In3Ga2Al2As7 (No. 160); HSE06 hybrid DFT; calculated band gap 0.80 eV
glaserite-type Cs3NaMo2O8; r2SCAN meta-GGA; calculated least direct gap 5.02 eV
C12H11Cl2HgNO3 (No. 2); HSE06 hybrid DFT; calculated least direct gap 3.45 eV; calculated band gap with spin-orbit coupling 3.45 eV; calculated least direct gap with spin-orbit coupling 3.45 eV
Hf (hafnium) (No. 194); PBEsol + SOC; phonon-limited resistivity at 300 K 50.0 μΩ cm; vs experiment: Hf (hcp, P63/mmc): resistivity 35.1 μΩ cm (293 K)
K3Th2NpN6 (C2/m); r2SCAN shifted to the HSE06 gap; calculated onset above band gap 0.50 eV; onset of direct absorption at 10 per μm 2.96 eV; direct absorption at 589 nm 0.00 per μm; efficiency of an ideal solar cell 0.5 μm thick by direct absorption 8.6 %
Mn2NiPtSi2 (No. 26); r2SCAN meta-GGA; formation energy -0.59 eV per atom
Ba3Bi (P21/m); r2SCAN+rVV10; states at the Fermi level 0.32 per eV per atom
Ca2CuO3 (dicalcium cuprate) (No. 71); vdW-DF2; elastic constant C33 225 GPa; elastic constant C44 98.0 GPa; elastic constant C66 30.1 GPa
Hf2Zr4Sn3C3 (No. 15); r2SCAN meta-GGA; resistivity times mean free path along worst axis 25.7 ×10⁻¹⁶ Ω m²
SrCa2Sn3Te6 (C2/m); r2SCAN+rVV10; elastic constant (C46) -8.2 GPa
LaCo2GeN (No. 63); r2SCAN meta-GGA; shear modulus 74.3 GPa; Young's modulus 187 GPa; Poisson ratio 0.26; density 7.73 g/cm³; hydrostatic bulk modulus 128 GPa; universal anisotropy index 0.27
CuMg30AlO32 (P4/mmm), at 600 K; r2SCAN meta-GGA; median free path (heat carriers) 41 nm; median speed (heat carriers) 5.9 km/s; median lifetime (heat carriers) 6.8 ps
Mg15Bi (P-6m2); r2SCAN meta-GGA; interband ε2 (0.5 eV) 159; interband ε2 (0.75 eV) 111; interband ε2 (1 eV) 81; interband ε2 (1.25 eV) 47; interband ε2 (1.5 eV) 30; interband ε2 (2 eV) 14
RbPu(CO3)2 (No. 15); HSE06 hybrid DFT; calculated band gap 3.63 eV
cubic gallium phosphide; PBEsol, with HSE06's band energies; acoustic phonons' share of the electrons' resistance, to the nearest 5% 60 %; momentum relaxation time of electrons 63 fs; electron mobility from full matrix elements, along the best axis 320 cm²/(V s); size of the Seebeck coefficient with 10¹⁸ electrons per cm³, by that model 470 μV/K; electrons' density-of-states mass on HSE06's bands 1.38 mₑ; acoustic phonons' share of the holes' resistance, to the nearest 5% 30 %
C18H14AuCl2PS (P-1); r2SCAN+rVV10; mean Bader basin volume (Au) 20.9 Å³; mean Bader basin volume (C) 11.5 Å³; mean Bader basin volume (P) 7.0 Å³; mean Bader basin volume (H) 6.4 Å³; mean Bader basin volume (S) 28.2 Å³; mean Bader basin volume (Cl) 32.8 Å³